First-principles data

DFT (PBEsol) predicts that BeCd4S2Se3 (R3m) has a unit cell volume (hexagonal axes) of 735.9 Å³ and a number of formula units Z of 3.